First-principles data

Task: estimate the r²SCAN+rVV10 result for KHSe [#107].
Answer: conventional cell volume 163.8 Å³ and number of atoms in the cell 6

Q: What does SevenNet-0 (machine-learned potential) give for ZrAl₂PbO₆ [#121]?
A: The conventional cell volume is 212.1 Å³ and the number of atoms in the cell is 20.

Task: estimate the r2SCAN result for AgBiS₂ (silver bismuth disulfide) [#186].
Answer: conventional cell volume 197.1 Å³ and number of atoms in the cell 8

Task: estimate the r²SCANh result for Al₁₈In₁₇VP₃₆ [#6].
Answer: conventional cell volume 1636 Å³ and number of formula units Z 1